DFT results

With DFT (r2SCAN), we obtain for Mn1 Pt2 Sc1 in P4/mmm a calculated energy band gap of 0.00 eV.
With vdW-DF-cx, we obtain for Ba1 Br1 Pb1 in R-3m a calculated energy band gap of 0.00 eV.
Calculations on Bi1 Pt1 S1 in P2₁3 with hybrid DFT (HSE06) yield a calculated energy band gap of 0.00 eV.
Calculations on Cu1 Hg1 In1 S4 Si1 in I-4 (on the lattice of AgCuHgSiS4) with hybrid DFT (HSE06) (remark: doubtful) yield a calculated energy band gap of 0.23 eV.